r2SCAN+U predicts that orthorhombic AlVMoO$_4$ (Imma) has a unit-cell volume of 301.8 Å³ and a number of atoms in the cell of 28.
r2SCAN+U predicts that triclinic LaGdCoAlO$_6$ (P-1) has a unit cell volume of 214.4 Å³ and a number of formula units Z of 2.
PBE+U gives hexagonal Cs$_3$FeNi$_2$F$_9$ (P6$_3$/mmc) a volume of the unit cell (Z = 2) of 488.7 Å³.
PBE predicts that chalcopyrite copper indium diselenide (I-42d) has a cell volume V (16 atoms) of 406.8 Å³.
r²SCAN gives Sr2Zn3In5 (Ibam) a conventional cell volume (40 atoms) of 994.0 Å³.
r²SCAN gives orthorhombic TaRuB (Pmma) a unit cell volume of 217.6 Å³, a number of atoms in the cell of 18 and a volume per atom of 12.09 Å³.
MACE-MPA-0 (machine-learned potential) gives L12 USn$_3$ (remark: not the ground state) a unit cell volume of 100.7 Å³ and a number of atoms in the cell of 4.
PET-MAD-S 1.6+D3(BJ) (machine-learned potential) predicts that Ga4TeSe2S (P3m1) has a conventional cell volume of 199.3 Å³ and a number of formula units Z of 1.
PBEsol predicts that orthorhombic MoFe (Cmme) has a volume of the unit cell of 106.2 Å³ and a number of formula units Z of 4.
r²SCAN gives orthorhombic silver bismuthate (AgBiO$_3$) (Cmmm) a volume of the unit cell of 297.8 Å³ and a number of formula units Z of 4.
r²SCAN predicts that Mn6CoNi (P4/mmm) has a unit cell volume of 101.8 Å³ and a number of formula units Z of 1.
r²SCAN predicts that monoclinic CaTiSnO$_5$ (C2/c) has a cell volume V (32 atoms) of 424.6 Å³.
LDA predicts that monoclinic In$_3$AlN$_3$P (Cm) has a volume of the unit cell of 253.0 Å³ and a number of formula units Z of 2.
r2SCAN+D3(BJ) predicts that monoclinic dicalcium pyrophosphate (Ca$_2$P$_2$O$_7$) (C2/m) has a cell volume V of 283.8 Å³ and a number of atoms in the cell of 22.
PET-OMAD-S (machine-learned potential) gives L12 TiPd$_3$ (Pm-3m) a unit-cell volume (Z = 1) of 57.83 Å³ and a volume per atom of 14.46 Å³.
MACE-MPA-0 (machine-learned potential) predicts that hexagonal Cu$_3$InSb (P-6m2) has a conventional cell volume of 90.17 Å³ and a number of formula units Z of 1.
r²SCAN predicts that tetragonal LiHgPS$_4$ (I-4) has a cell volume of 330.1 Å³, a number of formula units Z of 2 and a volume per atom of 23.58 Å³.
HSE03 predicts that hexagonal ScHf$_5$ (P-62m) has a volume of the unit cell (Z = 1) of 137.6 Å³ and a volume per atom of 22.94 Å³.
r²SCAN gives Sr2VO3Cl (P4/nmm) a unit-cell volume of 220.4 Å³ and a number of atoms in the cell of 14.
GFN1-xTB (tight binding) predicts that monoclinic Ge$_3$Si$_7$ (Cm) has a unit cell volume of 453.0 Å³, a number of formula units Z of 2 and a volume per atom of 22.65 Å³.
r²SCAN gives cubic PtSe (Fm-3m) a volume of the unit cell (8 atoms) of 144.6 Å³.
MS1 gives cubic Ti$_6$MoSn (Pm-3) a unit-cell volume (Z = 1) of 138.0 Å³.
HISS+SOC gives tetragonal Li$_2$TlPO$_4$ (I-42m) a unit cell volume of 198.9 Å³ and a number of atoms in the cell of 16.
rev-vdW-DF2 gives monoclinic La$_3$Tl$_3$S$_3$TeSe$_2$ (Cm) a unit cell volume (24 atoms) of 761.2 Å³.
PET-OMAD-S (machine-learned potential) gives orthorhombic Sc$_2$B$_3$C (Imm2) a cell volume (12 atoms) of 111.0 Å³.
PBE predicts that trigonal Hf$_2$CoCuSn$_2$ (P3m1) has a unit-cell volume of 113.1 Å³ and a number of formula units Z of 1.
r²SCAN gives cubic Mn$_3$Zn$_2$N (P4$_1$32) a volume of the unit cell of 286.1 Å³, a number of formula units Z of 4 and a volume per atom of 11.92 Å³.
PBEsol gives tetragonal Ti$_5$Fe$_3$C (P4/mmm) a conventional cell volume of 112.2 Å³, a number of atoms in the cell of 9 and a volume per atom of 12.47 Å³.
PBEsol gives trigonal Na$_2$PdF$_6$ (P-3m1) a unit cell volume (Z = 1) of 112.6 Å³.
LDA predicts that monoclinic As$_2$SeSBr$_2$ (Pm) has a unit cell volume of 144.3 Å³, a number of atoms in the cell of 6 and a volume per atom of 24.05 Å³.
MACE-MPA-0 (machine-learned potential) predicts that Ga2ScAlO6 (R3) has a volume of the conventional unit cell (hexagonal axes, 30 atoms) of 303.5 Å³.
r²SCAN gives orthorhombic W$_2$CoB$_2$ (Immm) a cell volume of 101.6 Å³ and a number of formula units Z of 2.